According to PBE+U, Rb3NaNi2F8 (P-3m1) (remark: another spin order may be lower) has a net moment per formula unit of 4.00 μB.